Formula, Space group, System, Functional, Remark, Result
Na6O9S2, Fm-3m, -, r²SCAN, -, highest mode slope 6.9 cm-1/GPa; highest mode Gruneisen parameter 0.30; least Gruneisen parameter of modes from 50 cm-1 0.1; bulk modulus 49 GPa
PtIr7, Fmm2, +3% axial strain in the [001] direction, r²SCAN, -, volume 14.7 Å³/atom
MgP2, Pna2_1, -, HSE, -, calculated band gap 2.05 eV
InAuNi, P6_3/mmc, -, r²SCAN, -, formation energy -0.07 eV/atom
CuAsF7, Imma, -, r²SCAN, -, mean on site force constant (Cu) 223 N/m; mean on site force constant (As) 814 N/m; mean on site force constant (F) 181 N/m
Ba2PbYCu3O7, Cm, -, HSE, -, sizes of the largest moments within atomic spheres (Cu) 0.67 μB
InMgLa4, C2/m, -, r²SCAN, -, plasma frequency 3.02 eV; rms Fermi velocity 3.57 ×10⁵ m/s; resistivity times mean free path 21.3 ×10⁻¹⁶ Ω m²; lowest plasma frequency 2.46 eV; highest plasma frequency 3.72 eV; resistivity times mean free path along best axis 15.5 ×10⁻¹⁶ Ω m²
Cd3O2S, Cc, "Mn on Cd's site, site 4a at 0.06 0.23 0.51", HSE, -, transition level above valence band (+2/+1) 0.02 eV; transition level below conduction band (+2/+1) 1.12 eV; transition level above valence band (+1/0) 0.61 eV; transition level below conduction band (+1/0) 0.54 eV
CsMgAsO4, R-3, -, r²SCAN, -, electron density of states mass 0.45 m_e; effective density of conduction states at 300 K 7.6e+18 per cm³; distance to the next conduction band 1.18 eV; hole mass 10 m_e; hole density of states mass 18 m_e; effective density of valence states at 300 K 1.9e+21 per cm³
AgScSe2 (10-10) (P-3m1)/CaF2 (111) (Fm-3m), -, -, r²SCAN+rVV10, -, work of separation 0.69 J/m²; shortest distance across 2.01 Å; interface dipole 1.44 eV
CrB3, R-3m, lattice fixed to that of WB3, SCAN+rVV10, "doubtful: the average over energy may be far from the value at the Fermi level itself, and can even change the other way", density of states within about 0.2 eV of the Fermi level 0.363 states/eV per atom
Co21B6Sb2, Fm-3m, -, r²SCAN, -, unscreened plasma energy of free electrons 2.62 eV; sunlight absorbed by an opaque piece 40 %; daylight through a 10 nm film 22 %; mean interband ε2 from 800 to 2500 nm 46